First-principles data

## Ba3CaSe4 (P4/mmm)
RS-DDH results
calculated band gap Eg: 3.17 eV

## InHg2RbS4 (I222)
r²SCAN+rVV10 results
principal component of the electric field gradient at the rubidium site: 2.17 ×10²¹ V/m²
quadrupole asymmetry parameter for rubidium: 0.39
magnitude of the Rb quadrupole coupling constant: 7.02 MHz
highest-frequency Rb NQR line: 3.60 MHz
principal component of the electric field gradient at the indium site: 2.18 ×10²¹ V/m²
quadrupole asymmetry parameter for indium: 0.04

## Mg2SbN3 (C2/m)
G0W0 with spin-orbit coupling results
calculated band gap Eg: 3.73 eV

## Bi2Sn6Pd (P-62m)
r²SCAN+rVV10 results
average Bader volume of Pd: 20.1 Å^3
average Bader volume of Sn: 26.8 Å^3
average Bader volume of Bi: 31.2 Å^3

## RaZn7Sc16O32 (Cm)
r²SCANh results
calculated smallest direct band-gap energy Eg,dir: 4.86 eV
density: 4.64 g/cm^3
ΔE vs. competing phases: 70 meV atom⁻¹

## La4Cu6MgS10 (P-1)
r²SCAN results
elastic modulus c45: -4.6 GPa
elastic modulus c46: -3.4 GPa
elastic modulus c56: 3.1 GPa

## InP, Cl_i diffusion, q=-1
RPA+ on r²SCAN's orbitals results
remark: not checked against measurements
ΔEm for three-dimensional migration: 0.91 eV

## IrBa4O6 (R-3c)
r²SCAN results
elastic modulus c11: 130 GPa
elastic modulus c12: 67.5 GPa
elastic modulus c13: 55.7 GPa
elastic modulus c33: 175 GPa
elastic modulus c44: 38.5 GPa
elastic modulus c14: 1.8 GPa

## CuCrSe2 (R3m), at 300 K
r²SCAN results
50% quantile of the κL-weighted phonon frequency distribution for a 100 nm grain size: 50 1/cm
90% quantile of the κL-weighted phonon frequency distribution for a 100 nm grain size: 139 1/cm

## Ga2Ru(111) surface (Fddd), outermost layer Ga, subsurface Ga and Ru, from the bulk band edges
r²SCAN results
E_vac − E_VBM: 4.15 eV

## TiLi2NaCl6 (P1)
r²SCAN+U results
principal component of the electric field gradient at the sodium site: 0.118 ×10²¹ V/m²
quadrupole asymmetry parameter for sodium: 0.76
magnitude of the Na quadrupole coupling constant: 0.298 MHz
highest-frequency Na NQR line: 0.163 MHz
principal component of the electric field gradient at the titanium site: 8.82 ×10²¹ V/m²
quadrupole asymmetry parameter for titanium: 0.09

## WTiB4 (Immm)
r²SCAN results
58.4 nm reflectivity calculated with time-dependent DFT: 41.1 %
30.4 nm reflectivity calculated with time-dependent DFT: 0.65 %
TDDFT absorption depth at 58.4 nm: 6.7 nm
TDDFT absorption depth at 30.4 nm: 16.4 nm

## AuPd2Ac2 (Cmmm)
r²SCAN results
ratio of absorption cross-section to particle volume for a small sphere suspended in water at wavelengths of 400 to 700 nm: 21 μm²/μm³
ratio of absorption cross-section to particle volume for a small sphere suspended in water at wavelengths of 700 to 1350 nm: 7.1 μm²/μm³

## C6H18N4O4 (P21/c)
r²SCAN+rVV10 results
dE_g/dP: -12.2 meV/GPa
calculated band gap volume deformation potential: 0.19 eV
calculated dE_g^dir/d ln V: -0.17 eV
bulk modulus of elasticity: 15.5 GPa

## ordered Hg0.5Cd0.5S (Pmn21), interstitial hydrogen atom (H_i)
HSE06 results
charge-state transition level (0/+) referenced to the VBM: 1.24 eV
charge-state transition level (0/+) under the CBM: 0.00 eV

## Ba2BiPdO6 (C2/m)
r²SCAN results
magnetic moment per atom: 0.00 μB/atom

## ordered HfAs0.75P0.25 (P-3m1)
r²SCAN results
ħω_p (intraband, unscreened): 3.06 eV
lowest principal unscreened plasma frequency: 2.30 eV
lowest-energy plasmon: 19.41 eV
plasmonic quality factor −ε1/ε2 at 633 nm: 0.09
total solar absorptance of an opaque surface: 46 %
luminous transmittance of a 10 nm thick film: 29 %

## B2 NiAl (Pm-3m), +4.5% shear strain between [110] and [001]
HSE06 results
lowest optical phonon frequency at Γ (imaginary shown as negative): 262.3 1/cm

## Rb3AuI4 (Cmmm)
PBEsol results
bulk elastic modulus: 7 GPa

## TaMoN(001) [P4/nmm]/V(100) [Im-3m] interface
r²SCAN+rVV10 results
interfacial work of separation: 4.62 J/m2
shortest interatomic distance across the interface: 1.99 Å
V_CPD: -1.21 eV

## In2AlP2As (I-4m2), at 2 GPa
PET-OMAD-S (machine-learned potential) results
average lattice thermal conductivity at 300 K: 16.14 W m-1 K-1
phonon thermal conductivity perpendicular to the c-axis at 300 K: 18.62 W m-1 K-1
directionally averaged lattice thermal conductivity at 300 K without isotope scattering: 16.17 W m-1 K-1

## C6H4Cl2MnN2 (P21/c)
r²SCAN+rVV10 results
distance to the convex hull: 253 meV atom⁻¹
cohesive energy per atom: 5.01 eV per atom
density: 1.78 g/cm^3

## RhCa3Ba (Pm-3m)
r²SCAN results
magnetic moment per atom: 0.00 μB/atom

## BeS (P63mc)
r²SCAN results
calculated band gap Eg: 3.65 eV
measured: BeS (F-43m): band gap = 5.5 eV